According to DFT-r2SCAN, Hf3Pd4Al (space group P4/mmm) has a Hf 5d electron count per atom (filled states) of 2.9, an occupied Hf 5d band center relative to the Fermi level of -2.63 eV, a Pd 4d electron count per atom (filled states) of 9.2, an occupied Pd 4d band center relative to the Fermi level of -3.94 eV, an Al 3p electron count per atom (filled states) of 2.4 and an occupied Al 3p band center relative to the Fermi level of -3.46 eV.

At the r2SCAN+U level, CeAgP4O12 (space group P21/c) shows an Ag 4d electron count per atom (filled states) of 10, an occupied Ag 4d band centre relative to the VBM of -2.44 eV, a Ce 5d electron count per atom (filled states) of 1.0, an occupied Ce 5d band centre relative to the VBM of -6.27 eV, a Ce 4f electron count per atom (filled states) of 1.2 and an occupied Ce 4f band centre relative to the VBM of -0.22 eV.

At the r2SCAN+rVV10 level, Cd3(TeO3)2Cl2 (space group C2/m) shows a Cd 4d electron count per atom (filled states) of 9.9, an occupied Cd 4d band centre relative to the VBM of -6.52 eV, a Te 5s electron count per atom (filled states) of 1.3, an occupied Te 5s band centre relative to the VBM of -8.17 eV, a Te 5p electron count per atom (filled states) of 2.0 and an occupied Te 5p band centre relative to the VBM of -4.07 eV.

According to DFT-r2SCAN, Y2MgRh4Sn3 (space group P-4m2) has a Sn 5p electron count per atom (filled states) of 2.9 and an occupied Sn 5p band center relative to the Fermi level of -3.27 eV.